DFT results

- tetragonal LaAlSi (space group #119): r2SCAN permittivity at 633 nm (ε1) -0.19, permittivity at 633 nm (ε2) 16
- tetragonal Pr₂BiN (space group #129): r²SCAN+rVV10 permittivity at 633 nm (ε1) 12, permittivity at 633 nm (ε2) 9.0
- tetragonal HfTiRuRh (space group #99): r2SCAN permittivity at 633 nm (ε1) 7.0, permittivity at 633 nm (ε2) 16
- tetragonal Ti₂ReHg (space group #123): r2SCAN permittivity at 633 nm (ε1) 9.6, permittivity at 633 nm (ε2) 20